Calculations on the zinc beryllium telluride ZnBeTe2 in R3m, #160 with r2SCAN and r2SCAN+rVV10 yield a static dielectric constant of 9.3.
With DFT (r2SCAN), we obtain for Na2Pd3O4 in Immm a static dielectric constant of 11.2.
With DFT (PBEsol), we obtain for Cs2SeI6 in Fm-3m, #225 (remark: doubtful) a static dielectric constant of 11.5.
Calculations on the sodium lanthanum tantalum oxide NaLa2TaO6 in P21/c, #14 with DFT (r2SCAN) yield a static dielectric constant of 26.4.
With DFT (PBEsol), we obtain for the cesium tin sulfide CsSnS3 in P-1, #2 a static dielectric constant of 9.6.
Calculations on Ca2CdSeO6 in R-3, #148 with DFT (PBEsol) yield a static dielectric constant of 19.1.
With r2SCAN+U and HSE06, we obtain for Sr3Fe2O4Cl2 in I4/mmm, #139 a static dielectric constant of 12.5.
Calculations on the cesium iridium oxide CsIrO2 in R-3m, #166 with DFT (PBEsol) yield a static dielectric constant of 12.5.
With DFT (r2SCAN), we obtain for Cu2Al2S3Te in C2, #5 (+1.5% biaxial strain in the (100) plane) a static dielectric constant of 8.9.
With DFT (PBEsol), we obtain for LiBa4AuC2O10 in I-42m, #121 a static dielectric constant of 15.7.
Experiment gives MgMoO4 (C2/m) a static permittivity of 7.07 (ceramic, at microwave frequency). With DFT (r2SCAN), we obtain for the magnesium molybdenum oxide MgMoO4 in P2/c, #13 a static dielectric constant of 12.5.
Calculations on the cesium potassium zinc phosphide Cs2K2ZnP2 in R-3m, #166 (+0.75% biaxial strain in the (11-20) plane) with DFT (r2SCAN) yield a static dielectric constant of 9.0.